DFT results

Bi4Te3SSe2 (Pm, monoclinic) was studied in PET-MAD-S 1.6+D3(BJ) (machine-learned potential), where its unit cell volume equals 312.6 Å³ and its number of formula units Z equals 1.
Within r2SCAN, Ag3Sb4F24 (I-43d) is found to have a conventional cell volume (124 atoms) of 1884 Å³.
Ti2GeN (R-3m, rhombohedral) was studied in r2SCAN, where its cell volume V (hexagonal axes, Z = 3) equals 155.4 Å³.
Within LDA, In3Al3P5Bi (P3m1, trigonal) is found to have a unit cell volume (12 atoms) of 285.7 Å³ and a volume per atom of 23.81 Å³.
Within SevenNet-0 (machine-learned potential), SrZnO2 (Pnma) is found to have a unit cell volume (Z = 4) of 228.4 Å³.
Y3PtAl3Si2 (P-62m, hexagonal) was studied in PBEsol, where its volume of the unit cell equals 170.1 Å³ and its number of atoms in the cell equals 9.
Within r2SCAN, delta-MoN (P63mc) is found to have a volume of the conventional unit cell (Z = 8) of 160.8 Å³ and a volume per atom of 10.05 Å³.
Within r²SCAN+rVV10, Al3B3N4As2 (P3m1) is found to have a cell volume V (12 atoms) of 135.3 Å³.
Cs2NaMnH6 (P-3m1, trigonal) was studied in HSE06, where its volume of the unit cell (10 atoms) equals 193.0 Å³.
Ni3Sn (P63/mmc, hexagonal) was studied in HSE06, where its unit cell volume equals 99.79 Å³, its number of formula units Z equals 2 and its volume per atom equals 12.47 Å³.
Within MACE-MPA-0 (machine-learned potential), Zr2InAl (Cmmm) is found to have a unit cell volume of 166.2 Å³, a number of formula units Z of 2 and a volume per atom of 20.78 Å³.
Within LDA, TiCrI6 (R3, rhombohedral) is found to have a unit cell volume (hexagonal axes, 24 atoms) of 757.5 Å³.
Within optB88-vdW, NaLiClBr (R3m, rhombohedral) is found to have a conventional cell volume (hexagonal axes, 12 atoms) of 258.2 Å³.
Within PBEsol, Ca2FeMoO6 (P4/mmm) (remark: doubtful) is found to have a unit-cell volume (Z = 1) of 114.9 Å³.
Within PBEsol, UPd5Al2 (I4/mmm, tetragonal) is found to have a volume of the conventional unit cell of 250.0 Å³, a number of formula units Z of 2 and a volume per atom of 15.62 Å³.
PbCd2SeTe2 (I4/mmm, tetragonal) was studied in LDA, where its cell volume (12 atoms) equals 319.9 Å³.